Calculated properties

According to DFT-PBEsol, RuPtNi6 (No. 25) has a unit-cell volume of 91.53 Å³, a number of atoms in the cell of 8 and a volume per atom of 11.44 Å³.
At the PET-OMat-S (machine-learned potential) level, CsAuTe3 (No. 15) shows a unit-cell volume (Z = 4) of 810.9 Å³.
At the HISS level, Nb2Mo3Si (No. 65) shows a unit-cell volume (Z = 2) of 187.0 Å³.
According to SevenNet-0 (machine-learned potential), Mg2CdCaSe4 (No. 8) has a unit-cell volume of 476.3 Å³ and a number of formula units Z of 2.
At the DFT (LDA) level, Li3AgI4 (No. 121) shows a unit-cell volume of 488.8 Å³ and a number of formula units Z of 2.
At the GFN1-xTB (tight binding) level, Ti3SiO8 (No. 10) shows a unit-cell volume of 107.6 Å³ and a number of atoms in the cell of 12.
According to SCAN, HfZr (No. 221) has a unit-cell volume of 43.93 Å³ and a number of atoms in the cell of 2.
According to DFT-PBEsol, SrPbZrNbO6 (No. 10) has a unit-cell volume (10 atoms) of 133.7 Å³.
According to MEAM (force field), MnFeNi (No. 156) has a unit-cell volume of 35.24 Å³ and a number of atoms in the cell of 3.
At the SevenNet-l3i5 (machine-learned potential) level, ScCu2 (No. 139) shows a unit-cell volume (Z = 2) of 91.52 Å³ and a volume per atom of 15.25 Å³.
According to DFT (r2SCAN), SmCd2Ga2 (No. 139) has a unit-cell volume (10 atoms) of 213.6 Å³ and a volume per atom of 21.36 Å³.
At the hybrid DFT (HSE06) level, C40 TiSi2 (No. 180) shows a unit-cell volume of 125.0 Å³ and a number of formula units Z of 3.